Simulation summary

formula; space group; method; remark; result
GeSn4Te5; I4; HSE06 + SOC; -; "undoped electrical conductivity over relaxation time along the a axis at room temperature 0.0041 ×10¹⁸ per Ω m s; undoped electrical conductivity over relaxation time along the a axis at 600 K 0.37 ×10¹⁸ per Ω m s; undoped electrical conductivity over relaxation time along the a axis at 900 K 2.4 ×10¹⁸ per Ω m s; c-axis electrical conductivity per relaxation time σ/τ of the undoped material at room temperature 0.0020 ×10¹⁸ per Ω m s; c-axis electrical conductivity per relaxation time σ/τ of the undoped material at 600 K 0.17 ×10¹⁸ per Ω m s; c-axis electrical conductivity per relaxation time σ/τ of the undoped material at 900 K 1.1 ×10¹⁸ per Ω m s"
Cu2BeGeTe4; I-4; HSE06 + SOC; -; "undoped electrical conductivity over relaxation time along the a axis at room temperature 6.7e-05 ×10¹⁸ per Ω m s; undoped electrical conductivity over relaxation time along the a axis at 600 K 0.029 ×10¹⁸ per Ω m s; undoped electrical conductivity over relaxation time along the a axis at 900 K 0.29 ×10¹⁸ per Ω m s; c-axis electrical conductivity per relaxation time σ/τ of the undoped material at room temperature 6.3e-05 ×10¹⁸ per Ω m s; c-axis electrical conductivity per relaxation time σ/τ of the undoped material at 600 K 0.028 ×10¹⁸ per Ω m s; c-axis electrical conductivity per relaxation time σ/τ of the undoped material at 900 K 0.28 ×10¹⁸ per Ω m s"
rubidium platinum carbide (Rb2PtC2); P-3m1; r2SCAN + SOC; The undoped crystal's own electrons and holes change the coefficient by 10 μV/K or more up to 10¹⁹ per cm³ at 900 K, and the second set's often at heavier doping and lower temperature too. Those values hang on the gap, and on giving electrons and holes the same relaxation time. r2SCAN usually makes a gap too narrow. HSE06 gives these bands a gap of 1.49 eV; "intrinsic conductivity normalised by the relaxation time τ at 600 K 0.0037 ×10¹⁸ per Ω m s; intrinsic conductivity normalised by the relaxation time τ at 900 K 0.12 ×10¹⁸ per Ω m s"
Cu2ZnSnS4; Pmn21; HSE06 + SOC; -; "undoped electrical conductivity over relaxation time along the a axis at 900 K 0.0031 ×10¹⁸ per Ω m s; intrinsic electrical conductivity in the b direction divided by the relaxation time at 900 K 0.0022 ×10¹⁸ per Ω m s; c-axis electrical conductivity per relaxation time σ/τ of the undoped material at 900 K 0.0030 ×10¹⁸ per Ω m s"
Cu2HgSeSiTe3; Cm; r2SCAN + SOC; The undoped crystal's own electrons and holes change the coefficient by 10 μV/K or more up to 10¹⁸ per cm³ at 300 K, up to 10¹⁹ at 600 K and up to 10²⁰ at 900 K, and the second set's often at heavier doping and lower temperature too. Those values, of which some even have their sign reversed, hang on the gap, and on giving electrons and holes the same relaxation time. r2SCAN usually makes a gap too narrow. HSE06 gives these bands a gap of 0.59 eV; "intrinsic conductivity normalised by the relaxation time τ at room temperature 0.21 ×10¹⁸ per Ω m s; intrinsic conductivity normalised by the relaxation time τ at 600 K 1.1 ×10¹⁸ per Ω m s; intrinsic conductivity normalised by the relaxation time τ at 900 K 2.7 ×10¹⁸ per Ω m s"
PdSe3Si; C2/m; r2SCAN + SOC; The undoped crystal's own electrons and holes change the coefficient by 10 μV/K or more up to 10¹⁸ per cm³ at 900 K, and the second set's often at heavier doping and lower temperature too. Those values hang on the gap, and on giving electrons and holes the same relaxation time. r2SCAN usually makes a gap too narrow; "intrinsic conductivity normalised by the relaxation time τ at 600 K 0.00016 ×10¹⁸ per Ω m s; intrinsic conductivity normalised by the relaxation time τ at 900 K 0.012 ×10¹⁸ per Ω m s"
rhodium tungsten oxide (Rh2WO6); P4_2/mnm; r2SCAN + SOC; The undoped crystal's own electrons and holes change the coefficient by 10 μV/K or more up to 10²⁰ per cm³ at 300 K, up to 10²¹ at 600 K and up to 10²¹ at 900 K, and the second set's often at heavier doping and lower temperature too. Those values, of which some even have their sign reversed, hang on the gap, and on giving electrons and holes the same relaxation time. r2SCAN usually makes a gap too narrow. HSE06 gives these bands a gap of 1.21 eV; "intrinsic conductivity normalised by the relaxation time τ at room temperature 1.4 ×10¹⁸ per Ω m s; intrinsic conductivity normalised by the relaxation time τ at 600 K 4.8 ×10¹⁸ per Ω m s; intrinsic conductivity normalised by the relaxation time τ at 900 K 9.4 ×10¹⁸ per Ω m s"
indium aluminum phosphide (In2AlP3); I-4m2; r2SCAN + SOC; -; intrinsic conductivity normalised by the relaxation time τ at 900 K 0.00011 ×10¹⁸ per Ω m s
Ag2Bi2O2SSe; P4mm; r2SCAN + SOC; The undoped crystal's own electrons and holes change the coefficient by 10 μV/K or more up to 10¹⁸ per cm³ at 600 K and up to 10¹⁹ at 900 K, and the second set's often at heavier doping and lower temperature too. Those values, of which some even have their sign reversed, hang on the gap, and on giving electrons and holes the same relaxation time. r2SCAN usually makes a gap too narrow. HSE06 gives these bands a gap of 0.92 eV; "undoped electrical conductivity over relaxation time along the a axis at room temperature 5.3e-05 ×10¹⁸ per Ω m s; undoped electrical conductivity over relaxation time along the a axis at 600 K 0.034 ×10¹⁸ per Ω m s; undoped electrical conductivity over relaxation time along the a axis at 900 K 0.40 ×10¹⁸ per Ω m s; c-axis electrical conductivity per relaxation time σ/τ of the undoped material at room temperature 2.7e-05 ×10¹⁸ per Ω m s; c-axis electrical conductivity per relaxation time σ/τ of the undoped material at 600 K 0.014 ×10¹⁸ per Ω m s; c-axis electrical conductivity per relaxation time σ/τ of the undoped material at 900 K 0.13 ×10¹⁸ per Ω m s"
zirconium nickel gallium antimonide (Zr2Ni2GaSb); I-42d; HSE06 + SOC; -; "intrinsic conductivity normalised by the relaxation time τ at 600 K 0.015 ×10¹⁸ per Ω m s; intrinsic conductivity normalised by the relaxation time τ at 900 K 0.29 ×10¹⁸ per Ω m s"
Ba2BrP7; P2_1/m; r2SCAN + SOC; -; "intrinsic conductivity normalised by the scattering time τ along the axis of highest σ at 900 K 0.00053 ×10¹⁸ per Ω m s; undoped σ/τ along the second-best conducting axis at 900 K 0.00011 ×10¹⁸ per Ω m s; lowest principal conductivity over scattering time at 900 K without doping 8.2e-05 ×10¹⁸ per Ω m s"
gallium aluminum phosphide (GaAl4P5); Imm2; r2SCAN + SOC; -; intrinsic conductivity normalised by the relaxation time τ at 900 K 0.00010 ×10¹⁸ per Ω m s
potassium platinum bromide (K2PtBr4); P4/mmm; r2SCAN + SOC; The undoped crystal's own electrons and holes change the coefficient by 10 μV/K or more up to 10¹⁸ per cm³ at 900 K, and the second set's often at heavier doping and lower temperature too. Those values hang on the gap, and on giving electrons and holes the same relaxation time. r2SCAN usually makes a gap too narrow. HSE06 gives these bands a gap of 2.53 eV; intrinsic conductivity normalised by the relaxation time τ at 900 K 0.0017 ×10¹⁸ per Ω m s
S3Sb4Se3; P2_1/m; HSE06 + SOC; -; "intrinsic conductivity normalised by the scattering time τ along the axis of highest σ at 900 K 0.0027 ×10¹⁸ per Ω m s; undoped σ/τ along the second-best conducting axis at 900 K 0.00064 ×10¹⁸ per Ω m s; lowest principal conductivity over scattering time at 900 K without doping 0.00026 ×10¹⁸ per Ω m s"
calcium zirconium nitride (CaZrN2); R-3m; HSE06 + SOC; -; "undoped electrical conductivity over relaxation time along the a axis at 900 K 0.0019 ×10¹⁸ per Ω m s; c-axis electrical conductivity per relaxation time σ/τ of the undoped material at 900 K 0.0015 ×10¹⁸ per Ω m s"
AsIrS4; C2/m; r2SCAN + SOC; The undoped crystal's own electrons and holes change the coefficient by 10 μV/K or more up to 10¹⁹ per cm³ at 600 K and up to 10²⁰ at 900 K, and the second set's often at heavier doping and lower temperature too. Those values, of which some even have their sign reversed, hang on the gap, and on giving electrons and holes the same relaxation time. r2SCAN usually makes a gap too narrow. HSE06 gives these bands a gap of 0.91 eV; "intrinsic conductivity normalised by the relaxation time τ at room temperature 0.0030 ×10¹⁸ per Ω m s; intrinsic conductivity normalised by the relaxation time τ at 600 K 0.29 ×10¹⁸ per Ω m s; intrinsic conductivity normalised by the relaxation time τ at 900 K 1.6 ×10¹⁸ per Ω m s"